DFT results

[r²SCAN+rVV10] ZrGe₂(010) [Cmcm]/Cu(111) [Fm-3m] interface, coincidence cell 3: work of separation = 2.82 J/m², shortest interfacial contact distance = 2.31 angstrom, contact potential difference V_CPD = -0.533 eV